WMoF6 (space group P2/c)
functional: r2SCAN+U
unit cell volume (16 atoms): 227.7 Å³

LiCo6P4 (space group P-6m2)
functional: DFT (r2SCAN)
unit cell volume (11 atoms): 120.6 Å³

Li2BaTe2 (space group I4/mmm)
functional: rSCAN
unit cell volume: 287.5 Å³
number of formula units Z: 2
volume per atom: 28.75 Å³

GaAlB2O6 (space group C2/c)
functional: DFT (r2SCAN)
unit cell volume: 331.2 Å³
number of atoms in the cell: 40

ZrPtSi2 (space group Pmn21)
functional: DFT-PBE
unit cell volume: 127.2 Å³
number of formula units Z: 2

La6RhBi3Se2 (space group C2/m)
functional: DFT (r2SCAN)
unit cell volume (Z = 2): 781.9 Å³

Ta3Hf4 (space group I4/mmm)
functional: DFT (r2SCAN)
unit cell volume: 285.4 Å³
number of atoms in the cell: 14

rocksalt AgF
functional: DFT-PBEsol
unit cell volume: 116.2 Å³
number of formula units Z: 4

tetragonal Ru2Si3
functional: DFT (r2SCAN)
unit cell volume (Z = 4): 275.3 Å³

Cu2CdTiS4 (space group I-42m)
functional: PET-OMat-S (machine-learned potential)
unit cell volume: 327.9 Å³
number of atoms in the cell: 16

VCu3Zn2 (space group P4/mmm)
functional: DFT-PBEsol
unit cell volume (Z = 1): 73.33 Å³

Ge2SeTe (space group Cm)
functional: DFT (r2SCAN)
unit cell volume (8 atoms): 206.5 Å³
volume per atom: 25.81 Å³

Y3Mg3AgAl2 (space group P-62m)
functional: DFT (r2SCAN)
unit cell volume (9 atoms): 212.1 Å³

HfZr4O10 (space group R-3m)
functional: DFT (r2SCAN)
unit cell volume (hexagonal axes): 492.5 Å³
number of formula units Z: 3

Ca2CdBi2 (space group Cmc2_1)
functional: DFT-PBEsol
unit cell volume: 600.3 Å³
number of formula units Z: 4

W3As4Se12 (space group P31m)
functional: optB86b-vdW
unit cell volume (19 atoms): 457.3 Å³